Calculated properties

At the DFT-r2SCAN level, SrYScHf2N5 (space group R3m) shows a unit cell volume (hexagonal axes, 30 atoms) of 393.6 Å³.
According to DFT-r2SCAN, intermetallic LaNi2Sn2 (space group P4/nmm) has a unit cell volume (Z = 2) of 203.1 Å³.